[r²SCAN] cubic silicon diphosphide (SiP2): Cv (T = 50 K) = 3.9 J/(mol K), Cv (T = 100 K) = 21.3 J/(mol K), Cv (T = 200 K) = 49.5 J/(mol K), Cv (T = 298 K) = 61.5 J/(mol K), Cv (T = 600 K) = 71.1 J/(mol K), Cv (T = 1000 K) = 73.5 J/(mol K)
[r²SCAN] HfS2 [P21/m]: Cv (T = 50 K) = 15.9 J/(mol K), Cv (T = 100 K) = 36.9 J/(mol K), Cv (T = 200 K) = 60.0 J/(mol K), Cv (T = 298 K) = 67.2 J/(mol K), Cv (T = 600 K) = 72.9 J/(mol K), Cv (T = 1000 K) = 74.1 J/(mol K)
[r²SCAN] orthorhombic magnesium selenite (MgSeO3) [Pnma, No. 62]: Cv (T = 50 K) = 9.5 J/(mol K), Cv (T = 100 K) = 35.0 J/(mol K), Cv (T = 200 K) = 73.5 J/(mol K), Cv (T = 298 K) = 93.5 J/(mol K), Cv (T = 600 K) = 115.0 J/(mol K), Cv (T = 1000 K) = 121.0 J/(mol K)
[r²SCAN] cubic TlLi4F7 [F-43m, No. 216]: Cv (T = 50 K) = 49 J/(mol K), Cv (T = 100 K) = 109 J/(mol K), Cv (T = 200 K) = 198 J/(mol K), Cv (T = 298 K) = 242 J/(mol K), Cv (T = 600 K) = 283 J/(mol K), Cv (T = 1000 K) = 293 J/(mol K)
[r²SCAN] monoclinic ditellurium pentoxide (Te2O5) [P21, No. 4]: Cv (T = 50 K) = 19.6 J/(mol K), Cv (T = 100 K) = 52.5 J/(mol K), Cv (T = 200 K) = 100.8 J/(mol K), Cv (T = 298 K) = 128.8 J/(mol K), Cv (T = 600 K) = 159.6 J/(mol K), Cv (T = 1000 K) = 168.7 J/(mol K)
[r2SCAN+rVV10] orthorhombic VNiK2S4 [Fddd, No. 70]: Cv (T = 50 K) = 61.6 J/(mol K), Cv (T = 100 K) = 115.2 J/(mol K), Cv (T = 200 K) = 162.4 J/(mol K), Cv (T = 298 K) = 180.0 J/(mol K), Cv (T = 600 K) = 194.4 J/(mol K), Cv (T = 1000 K) = 197.6 J/(mol K)
[r2SCAN+rVV10] MgCdTe2 [Amm2]: Cv (T = 50 K) = 46.0 J/(mol K), Cv (T = 100 K) = 73.6 J/(mol K), Cv (T = 200 K) = 91.2 J/(mol K), Cv (T = 298 K) = 95.6 J/(mol K), Cv (T = 600 K) = 98.8 J/(mol K), Cv (T = 1000 K) = 99.2 J/(mol K)
[r²SCAN] orthorhombic WNbCa2N5 [Cmc21, No. 36]: Cv (T = 50 K) = 26.1 J/(mol K), Cv (T = 100 K) = 71.1 J/(mol K), Cv (T = 200 K) = 134.1 J/(mol K), Cv (T = 298 K) = 168.3 J/(mol K), Cv (T = 600 K) = 206.1 J/(mol K), Cv (T = 1000 K) = 216.9 J/(mol K)
[r2SCAN+rVV10] Ba2GeTe2S2 [P21/m]: Cv (T = 50 K) = 80.5 J/(mol K), Cv (T = 100 K) = 125.3 J/(mol K), Cv (T = 200 K) = 156.1 J/(mol K), Cv (T = 298 K) = 165.2 J/(mol K), Cv (T = 600 K) = 172.2 J/(mol K), Cv (T = 1000 K) = 173.6 J/(mol K)
[r2SCAN+rVV10] 2H-tungsten ditelluride (WTe2): Cv (T = 50 K) = 25.5 J/(mol K), Cv (T = 100 K) = 51.9 J/(mol K), Cv (T = 200 K) = 67.5 J/(mol K), Cv (T = 298 K) = 71.4 J/(mol K), Cv (T = 600 K) = 74.1 J/(mol K), Cv (T = 1000 K) = 74.4 J/(mol K)
[r²SCAN] Sr(AsF6)2 [I-42d]: Cv (T = 50 K) = 86 J/(mol K), Cv (T = 100 K) = 144 J/(mol K), Cv (T = 200 K) = 237 J/(mol K), Cv (T = 298 K) = 291 J/(mol K), Cv (T = 600 K) = 348 J/(mol K), Cv (T = 1000 K) = 364 J/(mol K)
[r²SCAN] Mg2SeS [R-3m]: Cv (T = 50 K) = 18.4 J/(mol K), Cv (T = 100 K) = 54.8 J/(mol K), Cv (T = 200 K) = 84.0 J/(mol K), Cv (T = 298 K) = 92.0 J/(mol K), Cv (T = 600 K) = 97.6 J/(mol K), Cv (T = 1000 K) = 99.2 J/(mol K)